DFT results

GdBaF5 in C2/c by r2SCAN -> isochoric heat capacity (50 K) 36.4 J/(mol K), isochoric heat capacity (100 K) 86.8 J/(mol K), isochoric heat capacity (200 K) 139.3 J/(mol K), isochoric heat capacity (298 K) 156.8 J/(mol K), isochoric heat capacity (600 K) 170.1 J/(mol K), isochoric heat capacity (1000 K) 172.9 J/(mol K)
Co2Tb2I in P63/mmc by r2SCAN -> isochoric heat capacity (50 K) 58.5 J/(mol K), isochoric heat capacity (100 K) 95.5 J/(mol K), isochoric heat capacity (200 K) 115.5 J/(mol K), isochoric heat capacity (298 K) 120.5 J/(mol K), isochoric heat capacity (600 K) 123.5 J/(mol K), isochoric heat capacity (1000 K) 124.5 J/(mol K)
Eu3RbF10 in Fm-3m by r2SCAN -> isochoric heat capacity (50 K) 76 J/(mol K), isochoric heat capacity (100 K) 175 J/(mol K), isochoric heat capacity (200 K) 276 J/(mol K), isochoric heat capacity (298 K) 312 J/(mol K), isochoric heat capacity (600 K) 339 J/(mol K), isochoric heat capacity (1000 K) 346 J/(mol K)
Ta2MgS4 in Imm2 by r2SCAN -> isochoric heat capacity (50 K) 25.9 J/(mol K), isochoric heat capacity (100 K) 72.8 J/(mol K), isochoric heat capacity (200 K) 131.6 J/(mol K), isochoric heat capacity (298 K) 152.6 J/(mol K), isochoric heat capacity (600 K) 168.7 J/(mol K), isochoric heat capacity (1000 K) 172.2 J/(mol K)